Simulation summary

At the rVV10 level, C3H3ClN2O3 (P21/m) shows a unit cell volume of 268.6 Å³, a number of atoms in the cell of 24 and a volume per atom of 11.19 Å³.

At the r2SCAN level, MoGa2 (Fddd) shows a unit-cell volume (Z = 8) of 363.8 Å³.

According to r2SCAN+rVV10, NaNb2PS10 (C2/c) has a unit-cell volume of 2493 Å³, a number of atoms in the cell of 112 and a volume per atom of 22.26 Å³.

At the r2SCAN level, ScIrSb (Pnma) shows a unit cell volume of 232.7 Å³ and a number of formula units Z of 4.

According to PET-OMat-S (machine-learned potential), MoAg (R-3m) has a cell volume (hexagonal axes, Z = 3) of 99.16 Å³ and a volume per atom of 16.53 Å³.

According to PBEsol, Pb4GeSn3 (Cm) has a unit-cell volume of 582.1 Å³ and a number of formula units Z of 2.

According to AM05, NaAgCdS2 (P3m1) has a volume of the conventional unit cell of 108.0 Å³ and a number of atoms in the cell of 5.

At the r2SCAN level, TlRhF4 (C2/c) shows a cell volume (24 atoms) of 355.9 Å³ and a volume per atom of 14.83 Å³.

At the optB88-vdW level, PbAlSiH (P3m1) shows a cell volume V of 76.37 Å³ and a number of formula units Z of 1.

According to PBE, TaO(PO4) (P4/nmm) has a conventional cell volume of 172.2 Å³ and a number of atoms in the cell of 14.

At the r2SCAN level, WRu2 (Cmcm) shows a volume of the unit cell of 171.5 Å³ and a number of atoms in the cell of 12.

At the SG4 level, Zn4SeTe2S (Cm) shows a conventional cell volume of 386.9 Å³, a number of formula units Z of 2 and a volume per atom of 24.18 Å³.

According to PBEsol, Y2Co2Cu (Immm) has a unit cell volume of 169.7 Å³ and a number of atoms in the cell of 10.

According to PBEsol, Rb2P3N3 (Fmmm) has a conventional cell volume (Z = 4) of 761.0 Å³.

At the SevenNet-l3i5 (machine-learned potential) level, CoCu (Cm) shows a cell volume of 137.4 Å³ and a number of formula units Z of 6.

According to MS1, ScAlTa2O8 (Imm2) has a volume of the unit cell (Z = 2) of 269.2 Å³.

At the r2SCAN level, scheelite-type NdAsO4 shows a unit cell volume of 305.0 Å³, a number of formula units Z of 4 and a volume per atom of 12.71 Å³.

At the r2SCAN level, Cm3NiPd2 (Pnma) shows a conventional cell volume of 534.0 Å³ and a number of atoms in the cell of 24.

According to r2SCAN+rVV10, Na2U3Se8 (C2/m) has a unit cell volume (26 atoms) of 797.2 Å³ and a volume per atom of 30.66 Å³.

According to r2SCANh, Ag8ReP7N16 (P-4) has a conventional cell volume of 364.2 Å³ and a number of formula units Z of 1.

According to r2SCAN+rVV10, CeSiO4 (I41/amd) has a unit-cell volume (Z = 4) of 302.6 Å³.

According to LDA, rock-salt CsBr (Fm-3m) has a unit-cell volume of 348.1 Å³ and a number of atoms in the cell of 8.

At the HSE06 level, Th4TiGe4MoN14 (P-4) shows a cell volume V (Z = 1) of 340.1 Å³.

According to r2SCAN+D4, NbO2 (P21/c) has a unit cell volume (12 atoms) of 140.0 Å³.

According to PBEsol, inverse Heusler Fe2CoSi (F-43m) has a volume of the unit cell (16 atoms) of 169.4 Å³.

At the SevenNet-0 (machine-learned potential) level, Tl2MnSnCl6 (R-3) (remark: not the ground state) shows a cell volume (hexagonal axes) of 880.1 Å³ and a number of atoms in the cell of 30.

At the HSEsol level, BaPb2Cl6 (P-31m) shows a cell volume V (Z = 1) of 305.6 Å³.

At the r2SCAN level, NaInPb6 (Fm-3m) shows a volume of the unit cell of 953.9 Å³, a number of formula units Z of 4 and a volume per atom of 29.81 Å³.

According to r2SCAN, V2CN (R-3m) has a unit cell volume (hexagonal axes, Z = 3) of 106.2 Å³ and a volume per atom of 8.850 Å³.

According to PBEsol, La2RuCu3 (R-3m) has a unit cell volume (hexagonal axes, Z = 3) of 312.9 Å³ and a volume per atom of 17.39 Å³.

At the r2SCAN+U level, TlScPuBr6 (P-31c) shows a volume of the conventional unit cell of 661.1 Å³, a number of formula units Z of 2 and a volume per atom of 36.73 Å³.

According to r2SCAN+rVV10, HfVI6 (P-31m) has a cell volume V (8 atoms) of 298.1 Å³.